According to r²SCAN-L, Cs2Cd3Te4 (No. 72) has a unit-cell volume (Z = 4) of 1407 Å³.

At the DFT (r2SCAN) level, Na2Mg(PO4)F (No. 60) shows a volume of the conventional unit cell (72 atoms) of 827.3 Å³.

According to DFT (r2SCAN), MnHg3Se4 (P-42m) has a cell volume V of 226.7 Å³, a number of atoms in the cell of 8 and a volume per atom of 28.34 Å³.

According to HSEsol, TiV4W (No. 216) has a volume of the conventional unit cell (Z = 4) of 330.0 Å³.

At the DFT-LDA level, ordered ScGa0.5Al0.5Se3 (No. 8) shows a unit-cell volume of 442.8 Å³, a number of atoms in the cell of 20 and a volume per atom of 22.14 Å³.

According to DFT (r2SCAN), BaAuZn2 (R3m) has a volume of the conventional unit cell (hexagonal axes, Z = 3) of 303.4 Å³.

According to DFT (PBEsol), Pt7Li (No. 225) has a conventional cell volume (Z = 4) of 465.8 Å³.

At the SevenNet-0 (machine-learned potential) level, TiPdGe (No. 189) shows a volume of the unit cell of 143.6 Å³ and a number of atoms in the cell of 9.

At the CHGNet 0.3.0 (machine-learned potential) level, Mn2FeTe3 (R-3c) shows a volume of the conventional unit cell (hexagonal axes) of 744.4 Å³ and a number of atoms in the cell of 36.

According to HSE06+D3, CaAgTeI (No. 166) has a cell volume V (hexagonal axes) of 788.7 Å³, a number of atoms in the cell of 24 and a volume per atom of 32.86 Å³.

According to HSE06+D3, C14Cl8S2 (No. 14) has a volume of the unit cell of 882.5 Å³ and a number of atoms in the cell of 48.

At the DFT (PBEsol) level, La2Te3 (No. 167) shows a volume of the unit cell (hexagonal axes) of 1195 Å³ and a number of atoms in the cell of 30.

At the DFT (r2SCAN) level, YPtCd2 (No. 225) shows a unit-cell volume (Z = 4) of 320.5 Å³.

According to DFT (PBEsol), Bi2CrIrO6 (No. 99) has a unit-cell volume (10 atoms) of 122.5 Å³.

At the DFT (r2SCAN) level, Ag2Ir3Te9 (No. 63) shows a unit cell volume of 1453 Å³, a number of atoms in the cell of 56 and a volume per atom of 25.94 Å³.

According to r²SCANh, AgBiNiTeO6 (Pc) has a unit cell volume of 241.2 Å³, a number of formula units Z of 2 and a volume per atom of 12.06 Å³.